First-principles data

According to r²SCAN, K₂Li₃In₃O₇ (P31m) has a unit-cell volume (15 atoms) of 193.2 Å³.
According to PET-OMat-S (machine-learned potential), Mg₂Hg₂SeTe₃ (P4̄m2) has a cell volume V of 272.9 Å³, a number of formula units Z of 1 and a volume per atom of 34.11 Å³.
At the PBE level, rock-salt SnTe shows a unit-cell volume (Z = 4) of 267.0 Å³ and a volume per atom of 33.38 Å³.
According to optB86b-vdW, W3Re2 (R-3m) has a unit cell volume (hexagonal axes, Z = 3) of 231.8 Å³.
At the r²SCAN level, Li₂Zn₂TlP₃ (Imm2) shows a unit-cell volume of 294.1 Å³ and a number of formula units Z of 2.
At the PBEsol level, Nb2GaC MAX phase (P63/mmc) shows a unit cell volume (8 atoms) of 113.4 Å³ and a volume per atom of 14.17 Å³.
At the PBE level, lacunar spinel GaV4Se8 (F-43m) shows a cell volume V of 1073 Å³ and a number of formula units Z of 4.
At the SevenNet-0 (machine-learned potential) level, ScPb₂TaO₆ (P4/mmm) shows a unit cell volume of 138.1 Å³, a number of atoms in the cell of 10 and a volume per atom of 13.81 Å³.
At the vdW-DF3-opt1 level, BaCuInSi₂ (I4̄m2) shows a volume of the conventional unit cell (Z = 2) of 213.1 Å³.
At the optB86b-vdW level, Ra₂Al (C2/m) shows a cell volume (12 atoms) of 581.4 Å³.
At the r2SCAN+rVV10 level, CrNiAs (P6̄2m) shows a unit cell volume of 119.9 Å³, a number of atoms in the cell of 9 and a volume per atom of 13.32 Å³.
According to HSE06, Rh2Sb (Fm-3m) has a unit cell volume of 211.2 Å³ and a number of atoms in the cell of 12.